Computed values

Crystal, Symmetry, Functional, Result
TaVO4, I4_1md, r2SCAN+U, magnetic moment 2.00 μB per formula unit
Mo2RuB2, P4/mbm, DFT (r2SCAN), net moment 0.00 μB/formula unit
Ca5Au2Tl4, Pbam, DFT (r2SCAN), total magnetic moment per formula unit 0.00 μB
Tl2PaU2Se6, C2/m, r2SCAN+rVV10, magnetic moment 7.00 μB per formula unit
Ra9Sn4O17, I-4, DFT (r2SCAN), magnetic moment per formula unit 0.00 μB
Ag3ScCl6, R-3, r2SCAN+rVV10, net magnetic moment 0.00 μB/formula unit
YIrGe2, Immm, DFT (r2SCAN), net moment 0.00 μB/formula unit
BiVI5Br, P1, r2SCAN+rVV10, total magnetic moment per formula unit 2.0 Bohr magnetons
LiPb7Sn8Te16, Cm, HSEsol, total magnetic moment per formula unit 0.00 Bohr magnetons
gamma-Co2Zn11, -, DFT (r2SCAN), magnetic moment 1.42 μB/formula unit
α-Bi2Te3, -, r2SCAN+D4, total magnetic moment 0.00 μB per formula unit
CoSnWO6, P4_2nm, r2SCAN+U, magnetic moment per formula unit 0.00 μB